DFT results

Ni2Ti3 in #164 | r²SCAN (remark: doubtful) | conventional cell volume: 76.24 Å³ | number of formula units Z: 1
Hf2TaGe6 in C222 | r²SCAN | conventional cell volume: 305.7 Å³ | number of atoms in the cell: 18
Pd2ZrP2 in #164 | r²SCAN | conventional cell volume (5 atoms): 82.78 Å³
Sn3Ru2La3 in #12 | PBEsol | conventional cell volume: 400.4 Å³ | number of atoms in the cell: 16
LiPt in #59 | r²SCAN | conventional cell volume: 56.64 Å³ | number of formula units Z: 2 | volume per atom: 14.16 Å³
Ba2CuIrO6 in I4/mmm | r²SCAN | conventional cell volume (20 atoms): 265.6 Å³
SnZrSeS2 in #62 | r²SCAN+rVV10 | conventional cell volume: 496.8 Å³ | number of atoms in the cell: 20
Nb3Zr4 in #139 | r²SCAN | conventional cell volume (14 atoms): 289.3 Å³
L12 TiPt3 in Pm-3m | rSCAN | conventional cell volume (4 atoms): 60.45 Å³ | volume per atom: 15.11 Å³
TaAg2LiSe4 in #5 | r²SCAN | conventional cell volume (32 atoms): 867.3 Å³
K2AcLuSe4 in P2/m | r²SCAN | conventional cell volume (Z = 1): 250.8 Å³
Hg2STe in #160 | Stillinger-Weber (force field) | conventional cell volume (hexagonal axes): 696.4 Å³ | number of formula units Z: 6
BIBO (BiB3O6) | PET-OMAD-S (machine-learned potential) | conventional cell volume: 233.0 Å³ | number of formula units Z: 2
CCl3F3Ge in C2/m | HSE06+D3 | conventional cell volume (Z = 4): 733.2 Å³
B2 RuV in #221 | LDA | conventional cell volume (2 atoms): 25.79 Å³
Ta2ThBa2N6 in #139 | r²SCAN | conventional cell volume (Z = 2): 356.4 Å³ | volume per atom: 16.20 Å³